{"formula": "Fe14ZnGe", "sg": "Cmmm", "xc": "r2SCAN", "magnetic moment per atom [μ_B/atom]": 2.28}
{"formula": "monoclinic Ag₂Al₂SeS₃", "sg": "C2", "xc": "HSE06", "magnetic moment per atom [μ_B/atom]": 0.00}
{"formula": "rhombohedral SrRu₂IrGa₄", "sg": "R3̄m", "case": "substitutional manganese on the iridium site (Mn(Ir)), 1 out of 4", "xc": "r2SCAN", "density of states N(E) averaged over approximately EF ± 0.4 eV [states/eV per atom]": 0.482, "spin polarization P close to the Fermi level [%]": -4.55, "maximum spin magnetic moment on a single atom [μ_B]": 3.685}
{"formula": "rhombohedral TlLuSe₂", "sg": "R3̄m", "case": "temp. 600 K", "xc": "r2SCAN+rVV10", "100 × F_cubic/F_harmonic at classical thermal displacements": 29, "100 × τ_4ph⁻¹/τ_total⁻¹ for heat-carrying modes": 32, "off-diagonal contribution to lattice thermal conductivity in percent": 14}